Calculated properties

Task: estimate the r2SCAN result for RbCoRhSe3 [P2_1/m, monoclinic].
Answer: distance to the convex hull 5 meV per atom, crystal binding energy relative to isolated atoms 3.78 eV per atom and mass density 5.53 g/cm3

Q: What does HSE06 give for CaMgNi2Ge2 [P-3m1]?
A: The calculated bandgap is 0.00 eV.

Q: What does r2SCAN give for Y3NiGe3 [C2/m, monoclinic]?
A: The elastic constant C11 is 175 GPa, the elastic constant C12 is 52.6 GPa, the elastic constant C13 is 32.9 GPa, the elastic constant C22 is 179 GPa, the elastic constant C23 is 68.1 GPa and the elastic constant C33 is 171 GPa.

Task: estimate the r2SCAN result for Y5ScAg6 [Cmmm].
Answer: real permittivity ε′ at 633 nm -4.0 and optical dielectric constant (imaginary part, 633 nm) 6.7

Task: estimate the optB86b-vdW result for Li2PbF6 [P-31m, trigonal].
Answer: E_form -2.56 eV per atom

Q: What does r2SCAN give for Sr3V2H2O5 [Immm, orthorhombic]?
A: The E_form is -2.41 eV per atom.

Q: What does r2SCAN with HSE06 band edges give for V_Hf in Cu2HfTe3 [C2/m, monoclinic] (defect formation energy minimized over growth conditions) (remark: further charges may be stable)?
A: The defect formation energy ΔH_D,q (q = 0, E_F = E_V) is 1.31 eV, the defect formation energy ΔH_D,q (q = -1, E_F = E_V) is 1.50 eV, the defect formation energy ΔH_D,q (q = -3, E_F = E_V) is 2.27 eV and the defect formation energy ΔH_D,q (q = -4, E_F = E_V) is 3.46 eV.

Task: estimate the r2SCAN result for Pd5AlSe [P4/mmm].
Answer: imaginary part of the interband dielectric function at 0.5 eV 51, imaginary part of the interband dielectric function at 0.75 eV 35, imaginary part of the interband dielectric function at 1 eV 44, imaginary part of the interband dielectric function at 1.25 eV 44, imaginary part of the interband dielectric function at 1.5 eV 46 and imaginary part of the interband dielectric function at 2 eV 20

Task: estimate the r2SCAN+U result for Ni2MnGeO6 [R3, rhombohedral].
Answer: magnetic moment per atom 0.10 μ_B/atom

Task: estimate the r2SCAN result for Au6In5 [Cmmm, orthorhombic].
Answer: gold 5d occupation number per atom 9.6, centroid of the occupied Au 5d PDOS (E_F = 0) -4.80 eV, indium 5s occupation number per atom 1.4, centroid of the occupied In 5s PDOS (E_F = 0) -5.16 eV, indium 5p occupation number per atom 2.0 and centroid of the occupied In 5p PDOS (E_F = 0) -3.87 eV

Q: What does r2SCAN give for Sc4RuTe [P2_1/m, monoclinic]?
A: The average volume per atom is 22.1 A^3/atom.

Task: estimate the HSE06 + SOC result for holes in ZnGa2Se4 [P-42m, tetragonal].
Answer: thermopower at 600 K for a doping level of 1e+18 cm⁻³ 657 uV/K, thermopower at 600 K for a doping level of 1e+19 cm⁻³ 460 uV/K, thermopower at 600 K for a doping level of 1e+20 cm⁻³ 271 uV/K and thermopower at 600 K for a doping level of 1e+21 cm⁻³ 121 uV/K

Task: estimate the r2SCAN result for BaMgSn2 [Pnma, orthorhombic].
Answer: reflectivity at 450 nm 56 %, reflectivity at 550 nm 54 %, reflectivity at 633 nm 50 % and reflectivity at 650 nm 50 %

Q: What does r2SCAN+rVV10 give for PbBi2Se2S2 [R-3m]?
A: The layer exfoliation energy is 18.3 meV Å⁻², the energy of exfoliation is 39 meV per atom and the ionisation energy of the monolayer is 6.17 eV.

Q: What does HSE06 give for Cs2GaH4F [P4/mmm] (on the lattice of Cs2AlH4F)?
A: The absorption edge at α = 10 μm⁻¹ is 4.620 eV, the R at 589 nm is 7.017 %, the n at 589 nm is 1.721, the imaginary part of the refractive index at 589 nm is 0.000, the n at 193 nm is 1.809 and the imaginary part of the refractive index at 193 nm is 0.503.

Q: What does r2SCAN+rVV10 give for amorphous Hf22.1Zr15.3O38.2N24.4 (remark: a learned potential made the glass)?
A: The phonon heat capacity C_v(500 K) in the harmonic approximation is 0.353 kJ/(kg K) and the phonon heat capacity C_v(600 K) in the harmonic approximation is 0.365 kJ/(kg K).

Task: estimate the r2SCAN result for Sc3Mg3PdGe2 [P-62m, hexagonal].
Answer: ⟨q_Bader⟩(Sc) 1.50 e, ⟨q_Bader⟩(Mg) 1.48 e, ⟨q_Bader⟩(Pd) -3.74 e and ⟨q_Bader⟩(Ge) -2.60 e

Task: estimate the r2SCAN result for MnIr3 [Pm-3m, cubic].
Answer: modulus of elasticity in shear 163 GPa and tensile modulus 411 GPa

Task: estimate the r2SCAN+rVV10 result for BaAg2U2S7 [I4/mmm].
Answer: magnetic moment per atom 0.00 μ_B/atom

Task: estimate the r2SCAN result for YNiP [P-6m2, hexagonal].
Answer: real permittivity ε′ at 633 nm -3.1 and optical dielectric constant (imaginary part, 633 nm) 11

Task: estimate the r2SCAN result for HfMo3Fe8 [P3m1, trigonal].
Answer: plasma energy 2.34 eV, root-mean-square Fermi velocity 2.16 ×10⁵ m/s, ρλ 21.1 ×10⁻¹⁶ Ω m², minimum unscreened plasma frequency 2.33 eV, plasma frequency along the direction where it is highest 2.38 eV and product of bulk resistivity and mean free path (ρ_0λ) along the optimal axis 20.0 ×10⁻¹⁶ Ω m²

Q: What does r2SCAN with HSE06 band edges give for the ZrRh3/InGaP2 (001) interface (remark: this method failed its lab check)?
A: The n-SBH is 0.75 eV and the p-SBH is 0.99 eV.

Task: estimate the SOGGA result for the (110) surface of BaCaZn [P4/mmm] (5.5 Å film) (remark: doubtful).
Answer: electronic DOS in a window of about ±0.2 eV centered on the Fermi energy 1.177 states/eV per atom

Q: What does PET-OMat-S (machine-learned potential) give for Co5Pd4Ni [P3m1] (+2% uniaxial strain along [1-100])?
A: The average volume per atom is 13.0 A^3/atom.